First-principles data

Calculations on Hf3Pt (space group Pm-3n) with SevenNet-l3i5 (machine-learned potential) (remark: without LO-TO splitting) yield a highest optical phonon frequency at Γ of 183 cm^-1.